{"formula": "tetragonal Sr2NiMoO6", "xc": "r2SCAN+U shifted to the HSE06 gap", "onset of direct absorption at 1 per μm [eV]": 3.64, "calculated onset above band gap [eV]": 0.19, "onset of direct absorption at 10 per μm [eV]": 3.83, "direct absorption at 589 nm [per μm]": 0.00, "efficiency of an ideal solar cell 0.5 μm thick by direct absorption [%]": 0.7}
{"formula": "KNa2CuO2", "sg": "I4mm", "xc": "r2SCAN shifted to the HSE06 gap", "onset of direct absorption at 1 per μm [eV]": 4.00, "calculated onset above band gap [eV]": 0.72, "onset of direct absorption at 10 per μm [eV]": 4.49, "direct absorption at 589 nm [per μm]": 0.00, "efficiency of an ideal solar cell 0.5 μm thick by direct absorption [%]": 0.1}
{"formula": "RbGaSi3O8", "sg": "P-1", "xc": "r2SCAN shifted to the HSE06 gap", "onset of direct absorption at 1 per μm [eV]": 6.92, "calculated onset above band gap [eV]": 0.42, "onset of direct absorption at 10 per μm [eV]": 8.18, "direct absorption at 589 nm [per μm]": 0.00, "efficiency of an ideal solar cell 0.5 μm thick by direct absorption [%]": 0.0}
{"formula": "C10H12MnN2O8S2", "sg": "P21/c", "xc": "r2SCAN+rVV10 shifted to the HSE06 gap", "onset of direct absorption at 1 per μm [eV]": 3.93, "calculated onset above band gap [eV]": 0.12, "onset of direct absorption at 10 per μm [eV]": 5.76, "direct absorption at 589 nm [per μm]": 0.00, "efficiency of an ideal solar cell 0.5 μm thick by direct absorption [%]": 0.1}